First-principles data

formula & space group & method & result \\
\hline
tetragonal La2Pd4Al3Si & P-4m2, tetragonal & r2SCAN & unit cell volume 193.7 Å³; number of atoms in the cell 10; volume per atom 19.37 Å³ \\
YbSbO4 & I41/amd & r2SCAN & unit cell volume 340.8 Å³; number of formula units Z 4; volume per atom 14.20 Å³ \\
trigonal Cs2Mo6Se3S3 & P-3, trigonal & r²SCAN+rVV10 & volume of the conventional unit cell 681.8 Å³; number of formula units Z 2 \\
triclinic Ca4ZrN4 & P-1, triclinic & HSE06 & unit cell volume 304.7 Å³; number of formula units Z 2 \\
cubic Fe3Si & Fm-3m, cubic & AM05 & cell volume V 168.7 Å³; number of formula units Z 4; volume per atom 10.54 Å³ \\
NaLiI2 & Pmc21 & r²SCAN+rVV10 & volume of the unit cell (8 atoms) 298.3 Å³; volume per atom 37.29 Å³ \\
Sr2Pt2Al3 & C2/m & r2SCAN & conventional cell volume (14 atoms) 311.2 Å³; volume per atom 22.23 Å³ \\
WC-type NbN & P-6m2 & LDA & unit cell volume (2 atoms) 20.99 Å³; volume per atom 10.49 Å³ \\
La2MgO4 & I4/mmm & CHGNet 0.3.0 (machine-learned potential) & volume of the conventional unit cell 209.2 Å³; number of formula units Z 2 \\
ThPaSi2O8 & I-4m2 & r2SCAN & unit-cell volume 318.7 Å³; number of formula units Z 2; volume per atom 13.28 Å³ \\
orthorhombic Sr2SnS4 & Ama2, orthorhombic & r2SCAN & cell volume (Z = 4) 765.5 Å³ \\
tetragonal rutile VO2 & - & PBEsol & conventional cell volume (6 atoms) 57.84 Å³ \\
orthorhombic Nb3B4 & Immm, orthorhombic & HSE06 & volume of the conventional unit cell 144.5 Å³; number of atoms in the cell 14 \\
orthorhombic Ca2TaWN5 & Cmc21, orthorhombic & r2SCAN & unit cell volume 482.4 Å³; number of formula units Z 4 \\
cubic LiMgAuSn & F-43m, cubic & r2SCAN & cell volume V (Z = 4) 292.4 Å³ \\
tetragonal Ga4PAs3 & P-4m2, tetragonal & PBEsol & volume of the unit cell 176.0 Å³; number of formula units Z 1; volume per atom 22.00 Å³ \\
rhombohedral CaZn2Al & R-3m, rhombohedral & WC & volume of the unit cell (hexagonal axes, Z = 3) 244.8 Å³ \\
cubic PbO & P213, cubic & r2SCAN & volume of the conventional unit cell (Z = 4) 157.8 Å³ \\
Na2Bi2O2SSe & P4mm & rev-vdW-DF2 & unit cell volume 154.0 Å³; number of formula units Z 1; volume per atom 19.25 Å³ \\
Ga8Te3Se & Amm2 & PBEsol & conventional cell volume 545.2 Å³; number of formula units Z 2 \\
tetragonal Li2AgPS4 & I-42m, tetragonal & optPBE-vdW & conventional cell volume 324.9 Å³; number of formula units Z 2 \\
Cs2Hg2Sb2SeS5 & Cm & LDA & cell volume (24 atoms) 671.4 Å³ \\
monoclinic CsAgO2 & C2/c, monoclinic & TM & unit cell volume 381.2 Å³; number of atoms in the cell 16; volume per atom 23.83 Å³ \\
tetragonal LaB4 & P4/mbm, tetragonal & LDA & volume of the unit cell (20 atoms) 215.4 Å³ \\
vacancy-ordered double perovskite K2PdCl6 & Fm-3m, cubic & r2SCAN & cell volume 929.5 Å³; number of formula units Z 4 \\
rhombohedral Cs3WO3F3 & R3, rhombohedral & PBEsol & volume of the unit cell (hexagonal axes, 30 atoms) 635.5 Å³ \\
tetragonal AgIn3Sb2Se2 & P-4m2, tetragonal & r2SCAN & unit cell volume 253.0 Å³; number of formula units Z 1 \\
tetragonal LaNi4As2 & P42/mnm, tetragonal & r2SCAN & unit cell volume (Z = 2) 208.0 Å³ \\
monoclinic Ta4CuAg3Al4 & P2/m, monoclinic & r2SCAN & volume of the conventional unit cell 189.3 Å³; number of atoms in the cell 12; volume per atom 15.78 Å³ \\
trigonal ZrRuI6 & P31m, trigonal & r²SCAN+rVV10 & volume of the unit cell 287.8 Å³; number of atoms in the cell 8; volume per atom 35.97 Å³ \\
orthorhombic ZnSnP2 & Aem2, orthorhombic & SevenNet-0+D3(BJ) (machine-learned potential) & volume of the unit cell (Z = 8) 718.4 Å³; volume per atom 22.45 Å³ \\
hexagonal Ca3Ag3PSb2 & P-62m, hexagonal & r2SCAN & unit-cell volume (Z = 1) 210.7 Å³ \\